Simulation summary

[GGA-PBEsol] CGa2O (P-6m2): unit cell volume (Z = 1) = 46.41 Å³, volume per atom = 11.60 Å³
[GGA-PBEsol] CrMn6Mo2Si3 (C2/m): volume of the unit cell = 273.1 Å³, number of atoms in the cell = 24, volume per atom = 11.38 Å³
[PET-OMAD-S (machine-learned potential)] CuAu-ordered copper indium sulfide: volume of the unit cell (Z = 1) = 83.09 Å³, volume per atom = 20.77 Å³
[r2SCAN+rVV10] Ca(OH)Cl (P63mc): cell volume V (Z = 2) = 124.7 Å³, volume per atom = 15.59 Å³